Task: estimate the r²SCAN result for Fe2PtGa [P4/mmm].
Answer: volume of the conventional unit cell (Z = 1) 53.68 Å³

Q: What does PET-OMat-S (machine-learned potential) give for monoclinic GeIrNiSi [P2_1/m]?
A: The unit cell volume is 114.3 Å³ and the number of atoms in the cell is 8.